crystal; space group; functional; result
Ta2CBi; P63/mmc; DFT-r2SCAN; "unit cell volume 133.7 Å³; number of atoms in the cell 8; volume per atom 16.71 Å³"
FrLu2BiSe6; Cm; HSE06+D3; "cell volume 577.6 Å³; number of atoms in the cell 20"